Calculated properties

A15 Ti3Ir (space group Pm-3n); r2SCAN; plasma frequency anisotropy ω$_p$,mid/ω$_p$,max along the principal axes: 1; solar absorption efficiency of a flat surface: 38 %; T$_{vis}$ (daylight, 10 nm thick film): 18 %; −ε$_1$/ε$_2$ at 633 nm: 0.20; optical reflectivity at a wavelength of 633 nm: 65 %; polarization contrast in reflectance at 633 nm: 0 points
RhZn7 (space group Fm-3m); r2SCAN; plasma frequency anisotropy ω$_p$,mid/ω$_p$,max along the principal axes: 1; solar absorption efficiency of a flat surface: 33 %; T$_{vis}$ (daylight, 10 nm thick film): 19 %; −ε$_1$/ε$_2$ at 633 nm: 0.188; optical reflectivity at a wavelength of 633 nm: 60 %; polarization contrast in reflectance at 633 nm: 0 points
Pd$_2$Cu$_5$Be$_5$ (space group P4/nmm, no. 129); r2SCAN; plasma frequency anisotropy ω$_p$,mid/ω$_p$,max along the principal axes: 1; solar absorption efficiency of a flat surface: 15 %; T$_{vis}$ (daylight, 10 nm thick film): 51 %; −ε$_1$/ε$_2$ at 532 nm: 2.23; optical reflectivity at a wavelength of 532 nm: 78 %; polarization contrast in reflectance at 532 nm: 1 points
FeRh4Ga3 (space group P4/mmm); r2SCAN; plasma frequency anisotropy ω$_p$,mid/ω$_p$,max along the principal axes: 1; solar absorption efficiency of a flat surface: 46 %; T$_{vis}$ (daylight, 200 nm thick film): 0.00 %; −ε$_1$/ε$_2$ at 555 nm: 0.00; optical reflectivity at a wavelength of 555 nm: 50 %; polarization contrast in reflectance at 555 nm: 4 points
Li3CaSi8 (space group P-3m1); r2SCAN; plasma frequency anisotropy ω$_p$,mid/ω$_p$,max along the principal axes: 1; solar absorption efficiency of a flat surface: 61 %; T$_{vis}$ (daylight, 10 nm thick film): 51 %; −ε$_1$/ε$_2$ at 633 nm: 0.00; optical reflectivity at a wavelength of 633 nm: 26 %; polarization contrast in reflectance at 633 nm: 11 points
Hf$_2$S (space group P6$_3$/mmc, no. 194); r2SCAN; plasma frequency anisotropy ω$_p$,mid/ω$_p$,max along the principal axes: 0.98; solar absorption efficiency of a flat surface: 53 %; T$_{vis}$ (daylight, 200 nm thick film): 0.00 %; −ε$_1$/ε$_2$ at 555 nm: 0.00; optical reflectivity at a wavelength of 555 nm: 49 %; polarization contrast in reflectance at 555 nm: 5 points
V2Mn3Al (space group P-3m1); r2SCAN; plasma frequency anisotropy ω$_p$,mid/ω$_p$,max along the principal axes: 1; solar absorption efficiency of a flat surface: 48 %; T$_{vis}$ (daylight, 10 nm thick film): 20 %; −ε$_1$/ε$_2$ at 633 nm: 0.00; optical reflectivity at a wavelength of 633 nm: 50 %; polarization contrast in reflectance at 633 nm: 2 points
In$_2$TaW$_3$O$_{12}$ (space group Pn-3m, no. 224); r²SCAN+rVV10; plasma frequency anisotropy ω$_p$,mid/ω$_p$,max along the principal axes: 1; solar absorption efficiency of a flat surface: 57 %; T$_{vis}$ (daylight, 200 nm thick film): 2 %; −ε$_1$/ε$_2$ at 555 nm: 0.00; optical reflectivity at a wavelength of 555 nm: 21 %; polarization contrast in reflectance at 555 nm: 0 points
Ga$_2$BiSb (space group I-42d, no. 122), wavelength: 633, thickness: 10; PBEsol (remark: only rough, in a semimetal); plasma frequency anisotropy ω$_p$,mid/ω$_p$,max along the principal axes: 1
LiPdTe$_2$ (space group R-3m, no. 166); r2SCAN; plasma frequency anisotropy ω$_p$,mid/ω$_p$,max along the principal axes: 1; solar absorption efficiency of a flat surface: 41 %; T$_{vis}$ (daylight, 10 nm thick film): 41 %; −ε$_1$/ε$_2$ at 532 nm: 0.40; optical reflectivity at a wavelength of 532 nm: 53 %; polarization contrast in reflectance at 532 nm: 12 points
BaZnSn (space group P6$_3$/mmc, no. 194); r2SCAN; plasma frequency anisotropy ω$_p$,mid/ω$_p$,max along the principal axes: 1; solar absorption efficiency of a flat surface: 55 %; T$_{vis}$ (daylight, 10 nm thick film): 42 %; −ε$_1$/ε$_2$ at 800 nm: 0.00; optical reflectivity at a wavelength of 800 nm: 51 %; polarization contrast in reflectance at 800 nm: 15 points